Computed values

## monoclinic RbBiO2 in C2/c
r²SCAN results
unit cell volume: 342.0 Å³
number of formula units Z: 4

## monoclinic Rb2GeSe3 in C2/m
r2SCAN+rVV10 results
unit cell volume (24 atoms): 805.0 Å³

## monoclinic ZnPbSn2S2Se2 in P2/m
optB88-vdW results
unit cell volume (Z = 1): 202.2 Å³
volume per atom: 25.27 Å³

## Ba2Ir2AlIn7 in P2/m
HISS results
unit cell volume: 294.4 Å³
number of atoms in the cell: 12

## monoclinic Ba3Pt2As4 in C2/m
r2SCAN+rVV10 results
unit cell volume: 470.0 Å³
number of atoms in the cell: 18
volume per atom: 26.11 Å³

## tetragonal Li2SrTa2Te7 in I4/mmm
GGA-PBEsol results
unit cell volume: 652.2 Å³
number of formula units Z: 2

## WC-type HfS in P-6m2
LDA results
unit cell volume: 32.55 Å³
number of formula units Z: 1

## monoclinic PdSnAs in P21/c
r²SCAN results
unit cell volume (Z = 4): 245.9 Å³

## hexagonal ThC in P63/mmc
r²SCAN results
unit cell volume: 153.0 Å³
number of formula units Z: 4

## antifluorite Na2Se
r2SCAN+D3 results
unit cell volume (12 atoms): 303.2 Å³

## fluorite-type FeSi2
r2SCAN-L results
unit cell volume: 153.7 Å³
number of formula units Z: 4

## triclinic ZnGa2S2TeSe in P1
PET-OMat-S (machine-learned potential) results
unit cell volume (7 atoms): 175.2 Å³

## B2S2Te in I41md
GGA-PBE results
unit cell volume: 342.0 Å³
number of formula units Z: 4

## cubic NaCu3Ni4O12 in Im-3
r²SCAN results
unit cell volume (40 atoms): 354.8 Å³
volume per atom: 8.870 Å³

## YScAu2 in P4/mmm
r²SCAN results
unit cell volume (4 atoms): 84.52 Å³

## trigonal Cd2SnS2Se in P3m1
r²SCAN results
unit cell volume: 135.5 Å³
number of formula units Z: 1

## tetragonal CsAgO in I4/mmm
vdW-DF3-opt1 results
unit cell volume (Z = 8): 624.7 Å³

## Mg2Sc3Zr in P4/mmm
r²SCAN results
unit cell volume (6 atoms): 142.1 Å³

## tetragonal La3Si2N3O4 in I-4m2
HSE06 results
unit cell volume (24 atoms): 281.8 Å³
volume per atom: 11.74 Å³

## rhombohedral H4GeNI3 in R3
LDA results
remark: doubtful: it relaxed to a cell whose proportions differ from the given one's by over 8%
unit cell volume (hexagonal axes): 570.5 Å³
number of atoms in the cell: 27

## cubic HgSe in Pm-3n
r2SCAN+rVV10 results
unit cell volume: 434.5 Å³
number of formula units Z: 6

## cubic V3Ga2N in P4132
r²SCAN results
unit cell volume: 282.0 Å³
number of atoms in the cell: 24
volume per atom: 11.75 Å³

## tetragonal Ca2AgIn in P4/mmm
r²SCAN results
unit cell volume (4 atoms): 106.9 Å³

## trigonal Ba3La6CoCu2 in P-31m
MACE-MPA-0 (machine-learned potential) results
unit cell volume: 470.6 Å³
number of formula units Z: 1
volume per atom: 39.22 Å³

## orthorhombic BaCl2 in Pnma
PET-OMAD-S+D3(BJ) (machine-learned potential) results
unit cell volume (Z = 4): 326.8 Å³
volume per atom: 27.24 Å³

## Ga2O3 in R-3
LDA results
unit cell volume (hexagonal axes, 30 atoms): 296.6 Å³

## Zr8AlIn3 in Imm2
GGA-PBEsol results
unit cell volume (24 atoms): 509.0 Å³

## tetragonal Ru2CoPt4Cu in P4/mmm
HISS results
remark: doubtful
unit cell volume (8 atoms): 116.8 Å³
volume per atom: 14.60 Å³

## monoclinic Ba3NSe in C2/c
r2SCAN+rVV10 results
unit cell volume: 1434 Å³
number of atoms in the cell: 40

## orthorhombic TaSi2C2Sn in Imm2
GGA-PBEsol results
unit cell volume: 174.0 Å³
number of formula units Z: 2

## tetragonal Na2HgSnSe4 in I-4
PET-OMAD-S (machine-learned potential) results
unit cell volume: 486.8 Å³
number of formula units Z: 2
volume per atom: 30.42 Å³

## tetragonal TiCoCuAl in P4mm
GGA-PBEsol results
unit cell volume (Z = 1): 50.49 Å³